Computed values

| compound | symmetry | method | result |
|---|---|---|---|
| Tb4OsBr4 | C2/c | r2SCAN+rVV10 | cell volume 1023 Å³; number of formula units Z 4 |
| rhombohedral Mg2Sc2Ag3 | No. 166 | PET-OMat-S (machine-learned potential) | cell volume (hexagonal axes) 442.5 Å³; number of atoms in the cell 21 |
| NiAs-type PtBi | P63/mmc | SevenNet-0 (machine-learned potential) | volume of the unit cell (4 atoms) 94.70 Å³; volume per atom 23.68 Å³ |
| tetragonal PdAu2Be3 | No. 99 | DFT-r2SCAN | volume of the unit cell 73.92 Å³; number of formula units Z 1 |
| monoclinic Ti2VC2 | No. 8 | DFT-r2SCAN | unit cell volume 229.2 Å³; number of atoms in the cell 20 |
| GaAl2As2Sb | I-4m2 | DFT (LDA) | cell volume V (12 atoms) 291.1 Å³ |
| orthorhombic Zr2GeN4 | No. 65 | DFT-r2SCAN | unit cell volume (28 atoms) 348.6 Å³ |
| rhombohedral InGa3P3Sb | No. 160 | MACE-MPA-0 (machine-learned potential) | conventional cell volume (hexagonal axes) 579.3 Å³; number of formula units Z 3 |
| monoclinic Zn4S2SeTe | No. 12 | DFT-PBEsol | volume of the unit cell 291.1 Å³; number of formula units Z 2 |
| Ti2ZnIn | P4/mmm | DFT-r2SCAN | volume of the unit cell 69.44 Å³; number of formula units Z 1 |
| D03 Fe3Ge | - | WC | unit cell volume 181.5 Å³; number of formula units Z 4 |
| tetragonal Zr2NiAs4 | No. 115 | DFT-HSE06 | unit cell volume 123.7 Å³; number of atoms in the cell 7; volume per atom 17.67 Å³ |